DFT results

Ho3P2S [Immm, #71] by phonons alone in r²SCAN, at 300 K => r2SCAN electron mean free path at 300 K 14.6 nm
NiAlSi (nickel aluminum silicide) [F-43m, #216] by phonons alone in r²SCAN, at 300 K => r2SCAN electron mean free path at 300 K 14.2 nm
SrCa2Al2Ge2 (strontium calcium aluminum germanide) [Immm, #71] by phonons alone in r²SCAN, at 300 K => r2SCAN electron mean free path at 300 K 9.1 nm